compound & symmetry & case & method & result & experiment \\
\hline
AsGa & - & phosphorus in an interstitial position & the study of a defect in DD-RSH-CAM (with r2SCAN's lattice and size correction) & donor level below the CBM (DD-RSH-CAM) 0.92 eV; DD-RSH-CAM acceptor ionisation energy of the defect, measured from the valence band edge 1.03 eV; DD-RSH-CAM depth of the defect's deepest level from the nearer band edge 0.61 eV & - \\
O3Te & Pna2_1 & - & r²SCAN & energy above hull (E_hull) 61 meV/atom; atomization energy per atom 3.57 eV atom⁻¹; density ρ 6.05 g cm⁻³; formation energy with SOC -0.853 eV atom⁻¹ & O3Te (R-3c): formation enthalpy -348 kJ/mol (298 K); O3Te (α): density 5.07 g/cm³ \\